With r2SCAN, we obtain for AuGe₂La in Cmcm an interband ε2 (3 eV) of 15 and an interband ε2 (5 eV) of 7.2.